DFT results

Within r²SCAN, Sr3MgGeN4 (Pnna) is found to have a unit cell volume (36 atoms) of 589.7 Å³. Within MACE-MPA-0 (machine-learned potential), D019 Fe3Sn is found to have a unit-cell volume of 113.4 Å³ and a number of formula units Z of 2. Pt2CoNiCu2Al4 (Cm) was studied in WC, where its cell volume V equals 286.8 Å³, its number of atoms in the cell equals 20 and its volume per atom equals 14.34 Å³. BaWO3F2 (Ama2) was studied in HSE06, where its unit cell volume (Z = 4) equals 471.5 Å³ and its volume per atom equals 16.84 Å³. Within r²SCAN, the Pd-Ag-Zn compound PdAg2Zn (P4/mmm) is found to have a unit cell volume (Z = 1) of 62.56 Å³ and a volume per atom of 15.64 Å³. CuIn5Se8 (F-43m) was studied in optB88-vdW, where its conventional cell volume equals 1499 Å³ and its number of atoms in the cell equals 56. Sr5Ni3Ga2O14 (strontium nickel gallium oxide) (C2) was studied in r²SCAN, where its volume of the unit cell equals 583.2 Å³ and its number of formula units Z equals 2. ordered GaAs0.75Sb0.25 (P-4m2) was studied in GFN1-xTB (tight binding), where its cell volume equals 202.6 Å³, its number of atoms in the cell equals 8 and its volume per atom equals 25.32 Å³. Within r²SCAN, HfNb3Se2 (hafnium niobium selenide) (Cm) is found to have a unit cell volume of 726.8 Å³ and a number of formula units Z of 6. Lu2Co3NiSi4 (lutetium cobalt nickel silicide) (C222) was studied in r²SCAN, where its unit cell volume equals 279.5 Å³ and its number of formula units Z equals 2. Within MACE-MPA-0 (machine-learned potential), the La-Ga compound LaGa2 (P6/mmm) is found to have a volume of the conventional unit cell (Z = 1) of 72.54 Å³. RbTaCl6 (rubidium tantalum chloride) (Fm-3m) was studied in r²SCAN+rVV10, where its unit-cell volume equals 1400 Å³ and its number of formula units Z equals 4. Ti2HfCN2 (I4/mmm) was studied in GGA-PBEsol, where its unit cell volume equals 124.2 Å³, its number of formula units Z equals 2 and its volume per atom equals 10.35 Å³. Cs2MnO3 (cesium manganese oxide) (C2) was studied in r²SCAN+U, where its cell volume (24 atoms) equals 535.2 Å³ and its volume per atom equals 22.30 Å³. Within r²SCAN, Hg2Cd3S3Se2 (R3m) is found to have a unit-cell volume (hexagonal axes) of 812.6 Å³ and a number of formula units Z of 3. Within r²SCAN+U, RbCoCl4 (I41/a) is found to have a unit-cell volume of 743.8 Å³ and a number of atoms in the cell of 24. ordered Ga0.5Al0.5Sb (R3m) was studied in MACE-MPA-0 (machine-learned potential), where its unit-cell volume (hexagonal axes) equals 358.4 Å³ and its number of atoms in the cell equals 12. Hf2Zr2NbC3N2 (Imm2) was studied in GGA-PBEsol, where its cell volume V equals 236.5 Å³ and its number of atoms in the cell equals 20. Within GGA-PBEsol, mitrofanovite Pt3Te4 (R-3m) is found to have a unit-cell volume (hexagonal axes, 21 atoms) of 485.9 Å³ and a volume per atom of 23.14 Å³. LiAuS (Cmme) was studied in vdW-DF-cx, where its volume of the unit cell equals 225.5 Å³ and its number of formula units Z equals 4. Cs4RbKAs2 (cesium rubidium potassium arsenide) (P-6m2) was studied in r²SCAN, where its unit cell volume equals 364.6 Å³ and its number of formula units Z equals 1. Cu2CoBr4 (copper cobalt bromide) (I-42m) was studied in HSE06, where its cell volume V (14 atoms) equals 372.8 Å³. Within LDA, In2AlAs3 (Cm) is found to have a conventional cell volume of 309.1 Å³ and a number of formula units Z of 2. Within BEEF-vdW, WMn2GaB4 (tungsten manganese gallium boride) (Pmmm) is found to have a unit-cell volume of 74.82 Å³ and a number of formula units Z of 1.